formula & symmetry & theory & DOS at E$_F$ [per eV per atom] \\
\hline
Cr$_2$P$_3$O$_{12}$ & R$\bar{3}$c & r²SCAN+U & 0.34 \\